potassium manganate(VII) [Pnma, no. 62], hole carriers by r2SCAN + SOC (remark: The holes are so heavy that they may hop rather than move in bands, which the calculation assumes) → thermopower at 600 K for a doping level of 1e+18 cm⁻³ 819 μV/K, thermopower at 600 K for a doping level of 1e+19 cm⁻³ 620 μV/K, thermopower at 600 K for a doping level of 1e+20 cm⁻³ 422 μV/K, thermopower at 600 K for a doping level of 1e+21 cm⁻³ 227 μV/K